Simulation summary

| crystal | symmetry | functional | result |
|---|---|---|---|
| Tl2PdF4 | C2/m | r2SCAN meta-GGA | unit cell volume 266.6 Å³; number of formula units Z 2; volume per atom 19.04 Å³ |
| Hf2TiSiO8 | I-4m2 | GGA-PBEsol | unit cell volume 272.0 Å³; number of atoms in the cell 24 |
| ThSi2-type yttrium disilicide | - | r²SCAN+D3(BJ)-ATM+SOC | unit cell volume 227.0 Å³; number of formula units Z 4 |
| GeIr2Se2S | Pc | r²SCAN+rVV10 | unit cell volume (Z = 2) 212.5 Å³ |
| TiTaCo6 | P4/mmm | PET-OMat-S (machine-learned potential) | unit cell volume (8 atoms) 93.77 Å³; volume per atom 11.72 Å³ |
| Ta2Pd | I4/mcm | PET-MAD-S 1.6 (machine-learned potential) | unit cell volume 208.1 Å³; number of formula units Z 4 |
| Mg2LaAs2 | P-3m1 | GGA-PBEsol | unit cell volume (5 atoms) 117.8 Å³; volume per atom 23.56 Å³ |
| CoPt3 | P4/mmm | GGA-PBEsol | unit cell volume 55.94 Å³; number of formula units Z 1 |